{"compound": "Ba2NiPt3Sn4", "space_group": "P-4m2", "method": "r²SCAN", "width of hyperbolic range [eV]": 0.00, "mean interband ε2 from 800 to 2500 nm": 37}
{"compound": "Cl8Co2PbRb", "space_group": "No. 148", "method": "r2SCAN+U+rVV10", "band centre from the Fermi level (filled shells, Co 3d) [eV]": -3.27, "electrons per atom (filled shells, Cl 3p)": 5.5, "band centre from the Fermi level (filled shells, Cl 3p) [eV]": -2.01}
{"compound": "Au3Mg5Sr2", "space_group": "No. 36", "method": "r²SCAN", "resistivity times mean free path along worst axis [×10⁻¹⁶ Ω m²]": 34.7}
{"compound": "C20H36N4O10", "space_group": "P-1", "method": "r2SCAN+rVV10", "elastic constant (C45) [GPa]": -3.1, "elastic constant (C46) [GPa]": -2.4, "elastic constant (C56) [GPa]": 10.3}
{"compound": "non-crystalline In-Sn-O (cation ratio In:Sn = 73:27)", "method": "r2SCAN with HSE06's shift", "remark": "a learned potential made the glass", "refractive index at 633 nm": 2.132}
{"compound": "Se7TeZn8", "space_group": "No. 216", "method": "r²SCAN", "density [g/cm³]": 5.33, "energy above competing phases [meV/atom]": 13, "cohesive energy [eV/atom]": 2.79}
{"compound": "CoIr3Yb2", "space_group": "No. 166", "method": "r²SCAN", "site moments (Yb) [μB]": 0.29, "site moments (Co) [μB]": 1.61, "site moments (Ir) [μB]": 0.18}
{"compound": "AgCrF6Mg", "space_group": "No. 163", "system": "at 600 K", "method": "r2SCAN+U", "median speed (heat carriers along the best direction) [km/s]": 1.6, "median lifetime (heat carriers along the best direction) [ps]": 1.5}